Calculations on ZrSiC2 (P63mc) with PBEsol yield a unit cell volume (8 atoms) of 105.1 Å³.
Calculations on Co23B6 (Fm-3m) with r2SCAN yield a unit cell volume (116 atoms) of 1111 Å³.
Calculations on 12L-perovskite Ba$_{4}$CeIr$_{3}$O$_{12}$ with r2SCAN yield a unit cell volume of 592.0 Å³ and a number of atoms in the cell of 40.
Calculations on In$_{4}$Al$_{3}$As$_{4}$Bi$_{3}$ (R3m, #160) with PBEsol yield a unit cell volume (hexagonal axes, 42 atoms) of 1247 Å³ and a volume per atom of 29.69 Å³.